First-principles data

compound & symmetry & method & r2SCAN-calculated ε_inf \\
\hline
AlCl₆Fr₃ & P2₁/m, #11 & r²SCAN & 2.65 \\
Br₆Cs₂KSb & Fm3̄m, #225 & r²SCAN & 3.16 \\